Simulation summary

| compound | symmetry | theory | magnetic moment [μB/atom] |
|---|---|---|---|
| orthorhombic Tl2SrTiS4 | P21212, No. 18 | r2SCAN+rVV10 | 0.00 |
| monoclinic Lu2GeO5 | C2/c, No. 15 | r2SCAN | 0.00 |